Computed values

Task: estimate the r2SCAN result for Hf2ZrRu (P4/mmm).
Answer: interstitial electron count per f.u. 0.08

Q: What does r2SCAN+rVV10 give for La8P4Se3 (C2/m)?
A: The interstitial electron count per f.u. is 0.26.

Q: What does r2SCAN give for LaY12In3 (P4/mmm)?
A: The interstitial electron count per f.u. is 0.24.

Task: estimate the r2SCAN+rVV10 result for K3RaBr4 (P63/mmc).
Answer: interstitial electron count per f.u. 0.07

Task: estimate the r2SCAN result for Ho5Au2Bi (I4/mcm).
Answer: interstitial electron count per f.u. 0.12

Task: estimate the r2SCAN+rVV10 result for Ba4PN (P2/m).
Answer: interstitial electron count per f.u. 0.28

Task: estimate the r2SCAN result for Sc5InGe2 (I4/mcm).
Answer: interstitial electron count per f.u. 0.21

Task: estimate the r2SCAN result for Y7S (Cmcm).
Answer: interstitial electron count per f.u. 0.34